1. Cu3TiO4 in P2/m: r²SCAN+U unit cell volume (Z = 1) 92.16 Å³, volume per atom 11.52 Å³
2. Ca6(BrO)2(O2)5 in P-1: r²SCAN+rVV10 unit cell volume (20 atoms) 286.2 Å³
3. Li3FeAl2O6 in C2/m: hybrid DFT (HSE06) unit cell volume 200.6 Å³, number of atoms in the cell 24
4. BaCaSn2Sb4 in Cm: DFT (r2SCAN) unit cell volume 546.1 Å³, number of formula units Z 2
5. HfScCo in Ima2: r²SCAN+SOC unit cell volume (12 atoms) 216.2 Å³
6. NbAsP in P-1: DFT (PBEsol) unit cell volume 100.6 Å³, number of atoms in the cell 6
7. RbTl2In2Br5 in P2: r²SCAN+rVV10 cell volume (Z = 1) 315.8 Å³
8. C17H9Cl2NO3Zn in P-1: r²SCAN+rVV10 unit-cell volume (Z = 2) 714.1 Å³
9. Bi4AuMo2ReO16 in P1: DFT (r2SCAN) volume of the unit cell (Z = 2) 714.2 Å³, volume per atom 14.88 Å³
10. SrMn2P2 in P-3m1: DFT (r2SCAN) unit cell volume (5 atoms) 105.8 Å³
11. ZnPt2Si2 in C2/m: r²SCAN-L volume of the unit cell 163.1 Å³, number of atoms in the cell 10
12. Mg2Hg4STe5 in P3m1: DFT (r2SCAN) unit cell volume 398.0 Å³, number of formula units Z 1, volume per atom 33.16 Å³
13. KMn3O6 in P2/m: r²SCAN+U unit-cell volume (20 atoms) 261.6 Å³, volume per atom 13.08 Å³
14. calcite-type aluminium orthoborate: DFT (r2SCAN) conventional cell volume (hexagonal axes, 30 atoms) 237.3 Å³
15. B11 TiAg in P4/nmm: GAM volume of the unit cell (4 atoms) 72.60 Å³
16. Ba3CuSn3 in C2/m: DFT (r2SCAN) unit cell volume (Z = 4) 995.7 Å³